Computed values

Formula & Space group & Method & Result \\
\hline
CeNiNpS4 & #11 & r²SCAN & total magnetic moment per formula unit 0.00 μB \\
Cd4ZnTe5 & I-4 & r²SCAN+rVV10 & total spin moment per formula unit 0.00 μB \\
TaRhP & #62 & optB86b-vdW & total magnetic moment per formula unit 0.00 μB \\
YNi4Pt & Cmmm & r²SCAN & total spin moment 1.85 μB/formula unit \\